When Sc2Cu3RhSi4 (C222) is calculated with DFT (LDA) (remark: doubtful: it includes the strain energy of another functional's geometry), the formation energy referenced to the I4/mmm phases of ScRh2Si2 and ScCu2Si2 is 25.34 meV atom⁻¹.